FeGaGe2 (No. 63) was studied in DFT (r2SCAN), where its absolute DOS spin polarization at E_F equals 29 %.